Calculated properties

Q: What does DFT (PBEsol) give for orthorhombic Nb1 P1 Ti2 [Cmcm, no. 63]?
A: The unit cell volume is 242.6 Å³ and the number of atoms in the cell is 16.

Task: estimate the DFT (PBEsol) result for L12 Cu$_{3}$Al.
Answer: unit cell volume 48.14 Å³ and number of formula units Z 1

Q: What does r²SCAN+U give for triclinic O12 Sn1 V6 [P-1, no. 2]?
A: The unit-cell volume is 193.2 Å³, the number of formula units Z is 1 and the volume per atom is 10.17 Å³.

Task: estimate the r²SCAN+rVV10 result for cubic Co3 Fe4 Pd1 [Im-3m, no. 229].
Answer: unit-cell volume (16 atoms) 192.5 Å³ and volume per atom 12.03 Å³

Q: What does r2SCAN meta-GGA give for triclinic Au1 Sb8 [P-1, no. 2]?
A: The volume of the conventional unit cell (9 atoms) is 265.7 Å³.

Q: What does HSE12s give for tetragonal Hg1 Ni2 Sc3 [P4/mmm, no. 123]?
A: The cell volume is 106.0 Å³, the number of formula units Z is 1 and the volume per atom is 17.66 Å³.

Task: estimate the DFT (PBEsol) result for tetragonal Al4 Ir3 Pt1 [P4/mmm, no. 123].
Answer: unit cell volume 109.2 Å³ and number of atoms in the cell 8

Q: What does r2SCAN meta-GGA give for monoclinic C5 Nb5 Ti1 [C2/m, no. 12]?
A: The conventional cell volume is 262.0 Å³, the number of atoms in the cell is 22 and the volume per atom is 11.91 Å³.

Task: estimate the r²SCAN+rVV10 result for monoclinic In2 O5 Sn2 [C2/m, no. 12].
Answer: conventional cell volume 304.0 Å³, number of atoms in the cell 18 and volume per atom 16.89 Å³

Task: estimate the DFT (PBEsol) result for tetragonal As1 La2 Sb1 [P4/mmm, no. 123].
Answer: volume of the unit cell 124.5 Å³, number of formula units Z 1 and volume per atom 31.13 Å³

Q: What does r²SCAN+D3(BJ)-ATM+SOC give for NbS2F2 [P-1]?
A: The unit cell volume (10 atoms) is 167.5 Å³ and the volume per atom is 16.75 Å³.

Q: What does OFR2 give for TaAg [Pm-3m]?
A: The volume of the unit cell (2 atoms) is 34.57 Å³.

Q: What does MACE-MPA-0 (machine-learned potential) give for zinc-blende WN?
A: The conventional cell volume is 95.13 Å³ and the number of atoms in the cell is 8.

Task: estimate the r²SCAN+D3(BJ) result for triclinic C$_{7}$H$_{5}$Br$_{2}$NO$_{2}$ [P-1, no. 2].
Answer: unit-cell volume 409.3 Å³ and number of formula units Z 2

Q: What does HISS give for Ag2CdSnSTe3 [Cc]?
A: The unit cell volume is 997.9 Å³ and the number of formula units Z is 4.

Task: estimate the AM05 result for orthorhombic Cd4 I3 P2 [Pbca, no. 61].
Answer: unit-cell volume (Z = 8) 2073 Å³

Task: estimate the r2SCAN meta-GGA result for tetragonal Br6 Cu2 Tl3 [I4/mmm, no. 139].
Answer: cell volume V 664.2 Å³, number of formula units Z 2 and volume per atom 30.19 Å³

Q: What does r2SCAN meta-GGA give for KEu4F10 [I4/m]?
A: The volume of the conventional unit cell (30 atoms) is 483.3 Å³.

Task: estimate the DFT-LDA result for In4Ga4S3Se5 [Pm].
Answer: unit cell volume (16 atoms) 399.7 Å³

Task: estimate the r2SCAN meta-GGA result for monoclinic Mg3 N4 Ta2 [P2$_{1}$/m, no. 11].
Answer: unit cell volume (36 atoms) 415.8 Å³ and volume per atom 11.55 Å³

Q: What does DFT (PBEsol) give for tetragonal As2 Ga4 N1 P1 [I-4, no. 82]?
A: The conventional cell volume is 297.4 Å³ and the number of formula units Z is 2.

Q: What does r²SCAN+rVV10 give for cubic Ga1 La3 [Pm-3m, no. 221]?
A: The unit-cell volume is 117.4 Å³, the number of formula units Z is 1 and the volume per atom is 29.36 Å³.

Q: What does r²SCAN+U give for triclinic B12 Li11 Mn12 O36 [P1, no. 1]?
A: The unit cell volume is 720.6 Å³, the number of atoms in the cell is 71 and the volume per atom is 10.15 Å³.

Task: estimate the PET-OMAD-S+D3(BJ) (machine-learned potential) result for AlPS3 [C2/m].
Answer: unit cell volume (20 atoms) 404.8 Å³